formula, space group, case, theory, remark, energy relative to the P4/mmm order [meV/atom]
tetragonal Ni2RuSi5Ti2, "I4mm, no. 107", "I4mm ordered phase, 56% dissimilar pairs", SevenNet-l3i5 (machine-learned potential), doubtful: it relaxed to a cell whose proportions differ from the given one's by over 8%, 39.88